compound & symmetry & theory & room-temperature resistivity [μΩ-cm] \\
\hline
TiTaAl$_{2}$ & I4/mmm, tetragonal & GGA-PBEsol & 18.8 \\
RbAlSn & P4/nmm, tetragonal & GGA-PBEsol & 57.5 \\
ordered MoAs$_{0.5}$P$_{0.5}$ & P$\bar{6}$m2, hexagonal & GGA-PBEsol & 12.5 \\
Zr$_{2}$CN & P$\bar{6}$m2, hexagonal & GGA-PBEsol & 24.4 \\
LiIr$_{3}$ & Imm2, orthorhombic & r2SCAN meta-GGA & 14.1 \\
TiVC$_{2}$ & P4/mmm, tetragonal & GGA-PBEsol & 27.7 \\
NiAl$_{5}$ & I4/mcm, tetragonal & r2SCAN meta-GGA & 14.5 \\
LiZn$_{2}$Al & P$\bar{3}$m1, trigonal & r2SCAN meta-GGA & 8.2 \\
TcRhGa$_{2}$ & Fm$\bar{3}$m, cubic & GGA-PBEsol & 22.5 \\
L12 scandium trialuminide & - & GGA-PBEsol & 6.4 \\
Ta2WRu & P4/mmm & GGA-PBEsol & 12.8 \\
Au$_{2}$Be & I4/mmm, tetragonal & GGA-PBEsol & 6.8 \\